Calculated properties

Compound  Space group  Functional  Result
elemental ruthenium  -  GFN1-xTB (tight binding)  volume of the conventional unit cell (2 atoms) 28.11 Å³
rhombohedral InScS2  R3m  r²SCAN  volume of the conventional unit cell (hexagonal axes, 12 atoms) 273.0 Å³; volume per atom 22.75 Å³
KTaI6  C2/m  rev-vdW-DF2  volume of the conventional unit cell (16 atoms) 664.2 Å³
orthorhombic Ga2CuBa  Cmcm  MACE-MPA-0 (machine-learned potential)  volume of the conventional unit cell (16 atoms) 374.7 Å³